{"formula": "RbLiSeO4", "sg": "P63, #173", "xc": "r2SCAN", "electron effective mass in the ab plane [mₑ]": 0.65, "c-axis electron effective mass [mₑ]": 0.66}
{"formula": "CsNaBe2F6", "sg": "C2/c, #15", "xc": "r2SCAN", "me* at 8° from [10−1] [mₑ]": 0.57, "electron effective mass perpendicular to that direction [mₑ]": 0.56}
{"formula": "Sr10MgRu4O20", "sg": "I4/m, #87", "xc": "r2SCAN", "electron effective mass in the ab plane [mₑ]": 3.0}
{"formula": "Ba3EuBr8", "sg": "I4/mmm, #139", "xc": "r2SCAN+rVV10", "electron effective mass in the ab plane [mₑ]": 0.63, "c-axis electron effective mass [mₑ]": 0.75}
{"formula": "baghdadite (Ca3ZrSi2O9)", "xc": "r2SCAN", "me* at 11° from [101] [mₑ]": 11, "b-axis electron effective mass [mₑ]": 21, "electron effective mass me* at 24° from a [mₑ]": 29}
{"formula": "C3HI2NS", "sg": "P21/c, #14", "xc": "r2SCAN+rVV10", "b-axis electron effective mass [mₑ]": 1.5, "electron effective mass along [10−1] [mₑ]": 2.3, "me* at 6° from [101] [mₑ]": 6.0}
{"formula": "C17H13N3OS", "sg": "P21/m", "xc": "r2SCAN+rVV10", "b-axis electron effective mass [mₑ]": 4.3, "electron effective mass me* at 13° from a [mₑ]": 10, "electron effective mass in a direction tilted 13 degrees from the perpendicular to the ab plane [mₑ]": 18}
{"formula": "Yb3P6O6N8", "sg": "P-3, #147", "xc": "r2SCAN", "electron effective mass in the ab plane [mₑ]": 0.68, "c-axis electron effective mass [mₑ]": 0.59}
{"formula": "Li4Sc3InS8", "sg": "R-3m", "xc": "r2SCAN", "electron effective mass in the ab plane [mₑ]": 0.31, "c-axis electron effective mass [mₑ]": 3.4}
{"formula": "K2NaScCl6", "sg": "P21/c", "xc": "r2SCAN+rVV10", "electron effective mass in a direction tilted 8 degrees from the perpendicular to the ab plane [mₑ]": 10, "b-axis electron effective mass [mₑ]": 12, "electron effective mass me* at 8° from a [mₑ]": 21}
{"formula": "GaTc3O12", "sg": "R3c, #161", "xc": "r2SCAN", "electron effective mass in the ab plane [mₑ]": 18, "c-axis electron effective mass [mₑ]": 15}
{"formula": "RbHg2RuBr8", "sg": "P-1, #2", "xc": "r2SCAN+rVV10", "me* at 3° from [1−11] [mₑ]": 3.9, "me* at 6° from [1−1−1] [mₑ]": 9.0, "me* at 16° from [110] [mₑ]": 17}
{"formula": "TaNb3Se8", "sg": "Pm", "xc": "r2SCAN+rVV10", "b-axis electron effective mass [mₑ]": 1.7, "a-axis electron effective mass [mₑ]": 2.8, "effective electron mass along c* [mₑ]": 36}
{"formula": "C14H15NO4", "sg": "P-1, #2", "xc": "r2SCAN+rVV10", "effective mass of electrons at an angle of 3° to the crystallographic b axis [mₑ]": 6.5, "electron effective mass m* along a direction tilted 8° from the reciprocal axis a* [mₑ]": 44}
{"formula": "ScNbO4 (scandium orthoniobate)", "sg": "Pnc2, #30", "xc": "r2SCAN", "c-axis electron effective mass [mₑ]": 1.7, "b-axis electron effective mass [mₑ]": 3.1, "a-axis electron effective mass [mₑ]": 4.3}
{"formula": "orthorhombic yttrium tungstate", "sg": "Pbcn, #60", "xc": "r2SCAN", "b-axis electron effective mass [mₑ]": 1.1, "c-axis electron effective mass [mₑ]": 1.2, "a-axis electron effective mass [mₑ]": 15}
{"formula": "K3Sm2TbSe6", "sg": "C2/m", "xc": "r2SCAN+rVV10", "b-axis electron effective mass [mₑ]": 0.46, "a-axis electron effective mass [mₑ]": 0.46, "effective electron mass along c* [mₑ]": 0.72}
{"formula": "C9H6S2", "sg": "P-1, #2", "xc": "r2SCAN+rVV10", "me* at 8° from [11−1] [mₑ]": 2.1, "me* at 13° from [1−10] [mₑ]": 3.4, "electron effective mass me* at 21° from c [mₑ]": 13}
{"formula": "TlGeBrF6", "sg": "P1, #1", "xc": "r2SCAN", "electron effective mass me* at 2° from a [mₑ]": 0.29, "c-axis electron effective mass [mₑ]": 0.67, "conduction-band effective mass along the ac-plane normal [mₑ]": 1.1}
{"formula": "K4W2OCl10", "sg": "I4/mmm, #139", "xc": "r2SCAN+U+rVV10", "electron effective mass in the ab plane [mₑ]": 32, "c-axis electron effective mass [mₑ]": 4.0}
{"formula": "Cs2Tl3AgF12", "sg": "R-3m", "xc": "r2SCAN", "electron effective mass in the ab plane [mₑ]": 0.62, "c-axis electron effective mass [mₑ]": 0.72}
{"formula": "Ni2CoV3(PO4)6", "sg": "P1", "xc": "r2SCAN+U", "effective mass of electrons at an angle of 23° to the crystallographic b axis [mₑ]": 29, "electron effective mass me* at 8° from a [mₑ]": 34, "electron effective mass in a direction tilted 9 degrees from the perpendicular to the ab plane [mₑ]": 35}
{"formula": "Tl3Mn2VF9", "sg": "P-3m1, #164", "xc": "r2SCAN+U", "electron effective mass in the ab plane [mₑ]": 0.48, "c-axis electron effective mass [mₑ]": 0.47}
{"formula": "C10H12N2O4S", "sg": "P-1, #2", "xc": "r2SCAN+rVV10", "electron effective mass in a direction tilted 6 degrees from the perpendicular to the ab plane [mₑ]": 1.2, "electron effective mass me* at 5° from a [mₑ]": 3.7, "electron effective mass at 3° from the normal to the ac plane [mₑ]": 18}
{"formula": "Na3LiZn2H8", "sg": "P-3m1", "xc": "r2SCAN", "electron effective mass in the ab plane [mₑ]": 0.55, "c-axis electron effective mass [mₑ]": 0.62}
{"formula": "monoclinic lithium metastannate", "sg": "C2/c, #15", "xc": "r2SCAN", "b-axis electron effective mass [mₑ]": 0.43, "a-axis electron effective mass [mₑ]": 0.43, "effective electron mass along c* [mₑ]": 0.53}
{"formula": "BaZnCm2O5", "sg": "I4/mcm, #140", "xc": "r2SCAN", "electron effective mass in the ab plane [mₑ]": 1.0, "c-axis electron effective mass [mₑ]": 3.8}
{"formula": "Na2PaBr6", "sg": "P-31c, #163", "xc": "r2SCAN+rVV10", "c-axis electron effective mass [mₑ]": 42}
{"formula": "Ni3(P2O7)2", "sg": "P1, #1", "xc": "r2SCAN+U", "effective mass of electrons at an angle of 9° to the crystallographic b axis [mₑ]": 12, "electron effective mass me* at 10° from c [mₑ]": 31}
{"formula": "Cm3NbO7", "sg": "Cmcm", "xc": "r2SCAN", "c-axis electron effective mass [mₑ]": 0.94, "b-axis electron effective mass [mₑ]": 2.6, "a-axis electron effective mass [mₑ]": 4.8}
{"formula": "RbLuZnTe2S", "sg": "Cmcm, #63", "xc": "r2SCAN+rVV10", "a-axis electron effective mass [mₑ]": 0.25, "c-axis electron effective mass [mₑ]": 0.62, "b-axis electron effective mass [mₑ]": 1.1}
{"formula": "KLaS4", "sg": "P4/nbm, #125", "xc": "r2SCAN+rVV10", "electron effective mass in the ab plane [mₑ]": 0.48, "c-axis electron effective mass [mₑ]": 6.9}